Simulation summary

With r2SCAN meta-GGA, we obtain for Ca₂PtGaO₆ (calcium platinum gallium oxide) (#14) (at a temperature of 300 K) a percentage ratio of third-order to harmonic forces under classical thermal sampling of 16, a percentage contribution of four-phonon processes to the scattering of heat-carrying phonons of 7 and a percentage of κ_lat carried by phonon coherences of 7.